Computed values

| Crystal | Space group | Functional | Result |
|---|---|---|---|
| Na2Ag2CaCl6 | C2/m | r2SCAN+rVV10 | energy above the convex hull 29 meV per atom; crystal binding energy relative to isolated atoms 3.46 eV atom⁻¹; ρ 3.35 g cm⁻³ |
| Pnnm CuSe2(010) on Fm-3m Cu(110), fit 2 | - | r2SCAN+rVV10 | work of separation (WoS) 2.12 J/m²; minimum distance across the interface d_min 2.39 Å; contact potential difference 0.613 eV |